| compound | space group | functional | result |
|---|---|---|---|
| antiperovskite Sr3PbO | Pm-3m, No. 221 | MACE-MPA-0 (machine-learned potential) | cell volume 139.8 Å³; number of atoms in the cell 5 |
| Ca2ZnTe2S | Immm, No. 71 | DFT (PBEsol) | cell volume (Z = 2) 314.8 Å³; volume per atom 26.24 Å³ |